Simulation summary

r²SCAN predicts that Mg2GaBi [P4/mmm] has a reflectance dip wavelength of 610 nm and a reflectivity at the bottom of the spectral dip of 61 %.

r²SCAN predicts that La2Pt3 [Immm] has a reflectance dip wavelength of 510 nm and a reflectivity at the bottom of the spectral dip of 43 %.

r²SCAN predicts that tetragonal HfNi6Sn [P4/mmm] has a reflectance dip wavelength of 410 nm and a reflectivity at the bottom of the spectral dip of 46 %.